Computed values

r2SCAN predicts that rhombohedral Co2Te3 in R-3c has a mean spins with what they induce (Co) of 0.97 μB.

r2SCAN+U predicts that olivine-type lithium cobalt arsenate has a mean spins with what they induce (Co) of 3 μB.

r2SCAN+U gives orthorhombic BaMnO(BO3) in Pnma a mean spins with what they induce (Mn) of 4 μB.

r2SCAN+U predicts that orthorhombic Sr2YMnO5 in Cmc2_1 has a mean spins with what they induce (Mn) of 4 μB.

r2SCAN gives monoclinic RbPaVO5 in C2/c a mean spins with what they induce (V) of 1 μB.

r2SCAN gives rhombohedral NiIr3 in R-3m a mean spins with what they induce (Ni) of 0.70 μB.

r2SCAN gives Zn2FeSbO6 in P21/m a mean spins with what they induce (Fe) of 4.88 μB.

r2SCAN gives Sr2ScCrAsO3 in P4/nmm (remark: With all its spins parallel, the crystal lies 198 meV per spin above this order in r2SCAN, which is far more than in the model. So its spins don't follow the model, and none of these values can be relied on) a mean spins with what they induce (Cr) of 2.98 μB.

r2SCAN+U+rVV10 gives triclinic cobalt(II) hexafluoroarsenate in P-1 a mean spins with what they induce (Co) of 3 μB.

r2SCAN gives GdYO3 in Pnma a mean spins with what they induce (Gd) of 7 μB.

r2SCAN+U+rVV10 predicts that trigonal KMnAsCl6 in P312 has a mean spins with what they induce (Mn) of 5 μB.

r2SCAN predicts that hexagonal Ta2Co3Si in P6_3/mmc has a mean spins with what they induce (Ta) of 0.07 μB and a mean spins with what they induce (Co) of 0.08 μB.